First-principles data

[SOGGA11-X] MgCdZnSe2S (space group #5) (remark: doubtful: it includes the strain energy of another functional's geometry): mixing energy relative to MgCdZnS3 and MgCdZnSe3 in the Imm2 structure = 8.311 meV atom⁻¹